Simulation summary

[r2SCAN meta-GGA] La3Zn2Ge (P-3m1): net magnetic moment μ = 0.0 Bohr magnetons per atom